With r²SCAN, we obtain for As2 Cs2 Si1 (space group Ibam, orthorhombic) an ε∞ (isotropic average) of 5.499 and a polarization-averaged long-wavelength refractive index of 2.345.

With DFT-LDA, we obtain for Br4 Cl2 Rb2 Ti1 (space group I4/mmm, tetragonal) an ε∞ (isotropic average) of 3.940 and a polarization-averaged long-wavelength refractive index of 1.985.